## trigonal Ni2RuSi6 in P-3m1
GGA-PBEsol results
cell volume: 122.4 Å³
number of formula units Z: 1
volume per atom: 13.60 Å³

## orthorhombic ZnYCsTe2Se in Cmcm
r2SCAN+rVV10 results
cell volume V: 789.6 Å³
number of formula units Z: 4

## SrY4Se5 in C2/m
r²SCAN results
cell volume V: 500.4 Å³
number of formula units Z: 2
volume per atom: 25.02 Å³

## tetragonal Al5Ni4Pt in P4/mmm
OFR2 results
volume of the conventional unit cell (10 atoms): 122.1 Å³

## triclinic perovskite NiBiO3
r2SCAN+U+rVV10 results
volume of the conventional unit cell (Z = 4): 232.8 Å³
volume per atom: 11.64 Å³

## rhombohedral ZnCeF6 in R-3
r2SCAN+U results
volume of the unit cell (hexagonal axes): 372.0 Å³
number of atoms in the cell: 24

## tetragonal CuKF4 in I4/mcm
HSE06+D3 results
volume of the unit cell (24 atoms): 366.5 Å³

## trigonal LaBaNaBr6 in P3
r²SCAN results
unit cell volume: 277.7 Å³
number of atoms in the cell: 9